First-principles data

Ag3Zn4F12 in Im-3
functional: r²SCAN
Curie temperature: 4.5 K
mean field temperature: 5.0 K
Curie Weiss temperature: 5.0 K
magnon bandwidth: 10 meV

Hf3O3N2 in Cm, C_N, 2a site at (0.56, 0, 0.36)
functional: HSE06
remark: further charges may be stable
transition level above valence band (+3/-1): 1.51 eV
transition level below conduction band (+3/-1): 3.04 eV

SrMoF6 in C2/m, +0.75% (100) biaxial strain
functional: r²SCAN
remark: doubtful: it relaxed to a cell whose proportions differ from the given one's by over 8%
magnetic moment: 0.25 μB per atom

LiSb4F13 in I-4
functional: r²SCAN shifted to the HSE06 gap
refractive index at 589 nm (across c): 1.70
refractive index at 589 nm (along c): 1.73

BiRe3O12 in R3c
functional: r²SCAN
mean Bader basin volume (Bi): 18.0 Å³
mean Bader basin volume (Re): 12.0 Å³
mean Bader basin volume (O): 18.9 Å³

rock-salt YN in Fm-3m, electrons
functional: PBEsol on HSE06 bands
remark: The power factor isn't converged with the carriers' mesh of wavevectors
drift mobility at 300 K: 610 cm²/(V s)
weighted mobility at 300 K: 330 cm²/(V s)
diffusion coefficient at 300 K: 16 cm²/s
momentum relaxation time at 300 K: 86 fs
acoustic branches share of resistance to nearest 5 percent: 5
conductivity mass at 300 K: 0.25 m_e

MgS2O7 (magnesium disulfate) in P-1, p-type conduction
functional: HSE06 + spin-orbit coupling
remark: The holes are so heavy that they may hop rather than move in bands, which the calculation assumes
Seebeck coefficient at 900 K (doping 1e+18 per cm³): 802 μV/K
Seebeck coefficient at 900 K (doping 1e+19 per cm³): 604 μV/K
Seebeck coefficient at 900 K (doping 1e+20 per cm³): 405 μV/K
Seebeck coefficient at 900 K (doping 1e+21 per cm³): 204 μV/K

BaMo3O10 (barium trimolybdate) in P2_1/c
functional: r²SCAN
highest polar longitudinal frequency: 1003 cm-1